DFT (r2SCAN) run on BaAg2SiSe2S2 [C2, #5] (remark: signs depend on the cell's orientation) finished: second-harmonic generation coefficient d22 = -10.6 pm/V, second-harmonic generation coefficient d16 = -7.81 pm/V, second-harmonic generation coefficient d23 = 5.57 pm/V, second-harmonic generation coefficient d14 = -1.37 pm/V
DFT (r2SCAN) run on Ag5(BF4)F4 [I-4, #82] (remark: signs depend on the cell's orientation) finished: second-harmonic generation coefficient d14 = 2.03 pm/V, second-harmonic generation coefficient d31 = -1.37 pm/V
DFT (r2SCAN) run on SrSi7P10 [P1, #1] (remark: signs depend on the cell's orientation) finished: second-harmonic generation coefficient d14 = -24.0 pm/V, second-harmonic generation coefficient d22 = -14.5 pm/V, second-harmonic generation coefficient d13 = 10.3 pm/V, second-harmonic generation coefficient d16 = 1.18 pm/V
DFT (r2SCAN) run on Li2B3O4F3 [P212121, #19] (remark: signs depend on the cell's orientation) finished: second-harmonic generation coefficient d14 = 0.10 pm/V
DFT (r2SCAN) run on CaTi2SnO6 [Amm2, #38] (remark: signs depend on the cell's orientation) finished: second-harmonic generation coefficient d31 = 21.9 pm/V, second-harmonic generation coefficient d32 = 21.3 pm/V, second-harmonic generation coefficient d33 = 8.90 pm/V
DFT (r2SCAN) run on CdBeSe2 [Pna21, #33] (remark: signs depend on the cell's orientation) finished: second-harmonic generation coefficient d33 = -19.7 pm/V, second-harmonic generation coefficient d32 = 9.74 pm/V, second-harmonic generation coefficient d31 = 5.43 pm/V
DFT (r2SCAN) run on BaAg2GeSeS3 [P1, #1] (remark: signs depend on the cell's orientation) finished: second-harmonic generation coefficient d32 = 1.84 pm/V, second-harmonic generation coefficient d33 = -1.72 pm/V, second-harmonic generation coefficient d14 = -0.43 pm/V, second-harmonic generation coefficient d16 = 0.38 pm/V
DFT (r2SCAN) run on RbHSeO4 [P1, #1] (remark: signs depend on the cell's orientation) finished: second-harmonic generation coefficient d14 = -0.56 pm/V, second-harmonic generation coefficient d11 = -0.45 pm/V, second-harmonic generation coefficient d16 = -0.23 pm/V, second-harmonic generation coefficient d22 = -0.22 pm/V, second-harmonic generation coefficient d31 = -0.07 pm/V, second-harmonic generation coefficient d33 = 0.05 pm/V